Simulation summary

crystal & symmetry & functional & remark & result \\
\hline
AgNO$_{3}$ (silver(I) nitrate) & #167 & GGA-PBEsol & - & unit-cell volume (hexagonal axes) 384.4 Å³; number of formula units Z 6; volume per atom 12.81 Å³ \\
Ga$_{2}$PN & #115 & PET-OMAD-S (machine-learned potential) & - & unit cell volume 61.41 Å³; number of atoms in the cell 4 \\
L12 TaRh$_{3}$ & #221 & r2SCAN+D4 & - & conventional cell volume (4 atoms) 57.28 Å³; volume per atom 14.32 Å³ \\
TiCu$_{4}$ & #62 & r²SCAN & - & cell volume 246.7 Å³; number of formula units Z 4 \\
Mo2AlC & P-6m2 & r²SCAN & - & volume of the unit cell 52.28 Å³; number of atoms in the cell 4; volume per atom 13.07 Å³ \\
Tl2VCl5Br & I4mm & GGA-PBEsol & - & volume of the conventional unit cell (18 atoms) 449.9 Å³ \\
alpha-CsPbI3 & Pm-3m & GGA-PBE & - & volume of the unit cell 263.1 Å³; number of formula units Z 1; volume per atom 52.62 Å³ \\
Fr$_{2}$MgTe$_{2}$ & #72 & r²SCAN & - & unit-cell volume 947.9 Å³; number of atoms in the cell 20 \\
Ag4Zn4AlGa3Te12 & P1 & r²SCAN & - & unit cell volume (24 atoms) 720.6 Å³ \\
TaMoN & P4/nmm & PET-OMAD-S (machine-learned potential) & - & unit cell volume 72.74 Å³; number of atoms in the cell 6 \\
Ca$_{3}$P$_{2}$ (tricalcium diphosphide) & #164 & PET-OMat-S (machine-learned potential) & - & unit cell volume (Z = 1) 133.5 Å³ \\
BiGe$_{2}$SbTe$_{5}$ & #156 & rev-vdW-DF2 & - & cell volume V 276.0 Å³; number of atoms in the cell 9 \\
TiIrRhPt & #47 & r²SCAN & - & volume of the unit cell (4 atoms) 57.41 Å³ \\
Ni$_{4}$Pd$_{6}$Te & #123 & r²SCAN & - & unit cell volume 162.0 Å³; number of formula units Z 1 \\
PuRu & #221 & GGA-PBEsol & doubtful & unit cell volume 36.68 Å³; number of formula units Z 1 \\
Ba$_{2}$AlO$_{3}$F & #129 & r²SCAN & - & volume of the conventional unit cell 211.3 Å³; number of formula units Z 2 \\